Computed values

At the HSE06+SOC level, Ca4Bi2Te (space group I-42d) shows a ni(900 K) of 9.5e+16 cm⁻³.